DFT results

With r2SCAN+rVV10, we obtain for Cs2CaCuBr5 (Cmc2_1) a Vzz(Ca) of -1.34 ×10²¹ V/m², a Ca-site field-gradient asymmetry parameter of 0.81, an absolute value of eQV_zz/h at the calcium nucleus of 1.32 MHz, a highest ν_NQR(Ca) of 0.263 MHz, a Vzz(Cu) of 3.13 ×10²¹ V/m² and a Cu-site field-gradient asymmetry parameter of 0.61.
Calculations on the (10-10) surface of SrPdAu4 (P-6m2) (ending in SrAu over Pd) with r²SCAN yield a work function of 3.3 eV.
Calculations on the inner-shell 2p electrons of S atoms in sulvanite-type Cu3TaS4 (P-43m) (reference: 2H-TaS2, in space group 194) with r²SCAN yield a binding energy relative to the valence band maximum of 161.77 eV, a core-level shift (CLS) of 0.96 eV, a ΔBE (initial-state contribution) of 0.38 eV and a final-state contribution to the core-level shift of 0.58 eV.
Calculations on a Va_O center in RbZn2(BO3)Cl2 (R32) with HSE06 (remark: further charges may be stable) yield a (2+/0) transition level above the valence band of 2.37 eV and a (2+/0) transition level below the conduction band of 3.24 eV.